According to r2SCAN meta-GGA, La3IrIn (#11) has an interband ε2 (3 eV) of 12 and an interband ε2 (5 eV) of 6.9.
At the HSE06 hybrid DFT level, alpha-quartz GeO2 (P3121) shows a theoretical least direct gap of 5.58 eV, a density of 4.11 g/cm³ and an energy above competing phases of 11 meV/atom. When GeO2 (P3121) is measured, the band gap is 6.6 eV (hexagonal, quartz type) and the density is 4.228 g/cm³ (hexagonal, α-quartz type).
According to r2SCAN+rVV10 with HSE06 band edges, the MgCl2/Bi2Te2S vdW heterojunction has an electron barrier from the lower sheet into the upper of 3.12 eV.
At the r2SCAN meta-GGA level, Zr8Bi2S (C2/m) shows a quadrupole coupling size (S) of 3.12 MHz and a highest NQR line (S) of 1.56 MHz.
At the r2SCAN meta-GGA level, CrRhPd2 (P4/mmm) shows a magnetic moment of 0.0 μB per atom.
According to r2SCAN meta-GGA, GeSnSTe (#123) (at 4 GPa) has a volume of 25 Å³ per atom.
According to r2SCAN meta-GGA, Ta4Nb5In (P4/mmm) has an elastic constant (C11) of 254 GPa, an elastic constant (C12) of 136 GPa, an elastic constant (C13) of 142 GPa, an elastic constant (C33) of 221 GPa, an elastic constant (C44) of 41.2 GPa and an elastic constant (C66) of 64.5 GPa.
At the r2SCAN+rVV10 level, a-B0.66Zr0.16Al0.13Si0.05O0.836N0.513 (remark: a learned potential made the glass) shows a density of 2.896 g/cm³, a Young's modulus of 91.204 GPa, a mean coordination of the cations of 3.655, a mean bond length of 1.682 Å and a formation energy of -2.119 eV/atom.
At the r2SCAN+rVV10 with HSE06 band edges level, CrN(100) [Fm-3m] with an Al2O3(100) [C2/m] overlayer shows a valence offset (film less substrate) of -3.23 eV and a conduction offset (film less substrate) of 1.79 eV.
According to r2SCAN+rVV10, the (101) facet of BaTl8 (#139) has a surface energy of 0.6 J/m².
At the HISS level, TiAu4 (#87) shows a density of states within about 0.4 eV of the Fermi level of 0.425 states/eV per atom.
At the PET-OMat-S (machine-learned potential) level, ScNbMoGa (#99) (-0.5% biaxial strain in the (110) plane) shows a lowest optical phonon at the zone centre (negative if imaginary) of 124.7 cm⁻¹.